Calculated properties

According to r²SCAN, monoclinic AlNi4Nb [C2/m] has a mean Bader basin volume (Nb) of 12.6 Å³, a mean Bader basin volume (Ni) of 13.5 Å³ and a mean Bader basin volume (Al) of 6.0 Å³.